At the DFT (r2SCAN) level, FePd₆Ti (P6₃/mmc) shows a max. atomic moment of 3.61 Bohr magnetons, a μ_0M of 0.43 T, an absolute DOS spin polarization at E_F of 48 % and a magnetic energy difference ΔE = E_other − E_FM (lowest-energy other order) of 8 meV per magnetic atom.

According to DFT (r2SCAN), Co₃Fe₃Ga₂ (Pmmm) has a max. atomic moment of 2.95 Bohr magnetons, a μ_0M of 1.50 T, an absolute DOS spin polarization at E_F of 12 % and a magnetic energy difference ΔE = E_other − E_FM (lowest-energy other order) of 97 meV per magnetic atom.